Computed values

| Formula | Symmetry | System | Method | Remark | Result |
|---|---|---|---|---|---|
| Y3Rh2Ge3 | Cmcm | - | r2SCAN | - | interband ε2 (3 eV) 11; interband ε2 (5 eV) 8.7 |
| Ni5Cu | Cmmm | - | r2SCAN | - | magnetisation 0.60 T; spin polarisation at Fermi level -74 % |
| CsAlH2 | Cmcm | - | WC | - | energy of formation -0.3 eV/atom |
| SrCaY₂S₄ | #10 | - | r2SCAN | - | quadrupole coupling size (Ca) 0.416 MHz; highest NQR line (Ca) 0.087 MHz |
| ordered BBr₀.₅I₂.₅ | #6 | at 4 GPa | PET-OMat-S+D3(BJ) (machine-learned potential) | - | lowest optical phonon at the zone centre (negative if imaginary) 28.27 cm⁻¹ |
| Y4SbTe3 | I4/mmm | - | r2SCAN+rVV10 | - | plasma frequency 4.72 eV; rms Fermi velocity 7.17 ×10⁵ m/s; resistivity times mean free path 16.7 ×10⁻¹⁶ Ω m²; lowest plasma frequency 3.73 eV; highest plasma frequency 5.14 eV; resistivity times mean free path along best axis 14.5 ×10⁻¹⁶ Ω m² |
| LaCu₂Al₃ | #191 | - | PET-OMAD-S (machine-learned potential) | - | lowest optical phonon at the zone centre (negative if imaginary) 111.1 cm⁻¹ |
| RuAl(110) contact to BaAgSb(112̄0) | - | - | r2SCAN+rVV10 with HSE06 band edges | this method failed a lab check: a barrier's change between two metals on one substrate | electron barrier 0.33 eV; hole barrier 0.03 eV |